Computed values

According to DFT-r2SCAN, A15 V₃Sn (-1.5% uniaxial strain along [110], other dimensions held) has an average DOS within approximately ±0.2 eV of the Fermi level of 1.395 states/eV per atom, a strain energy per atom of 2.580 meV per atom and a longitudinal stress in uniaxial tension (+) or compression (−) of -3.434 GPa.
According to DFT-PBEsol, tetragonal Lu₂Ge₂O₇ has a total (electronic + ionic) dielectric constant of 11.6.